TaNb6Ir [No. 65] was studied in r2SCAN, where its ε2 at 3 eV excluding the intraband (Drude) term equals 18 and its ε2 at 5 eV excluding the intraband (Drude) term equals 17.